{"formula": "zinc orthovanadate", "sg": "P-1, #2", "xc": "r2SCAN", "lowest optical phonon at the zone centre (negative if imaginary) [cm⁻¹]": 61.80}
{"formula": "beta-cristobalite silicon dioxide", "sg": "I-42d, #122", "xc": "Tersoff (force field)", "lowest optical phonon at the zone centre (negative if imaginary) [cm⁻¹]": 140.1}
{"formula": "Y3Ru2Au", "sg": "P4/mmm, #123", "xc": "HSE06", "lowest optical phonon at the zone centre (negative if imaginary) [cm⁻¹]": 64.54}
{"formula": "LaPtGe2As", "sg": "I4mm", "xc": "PBEsol", "lowest optical phonon at the zone centre (negative if imaginary) [cm⁻¹]": 64.97}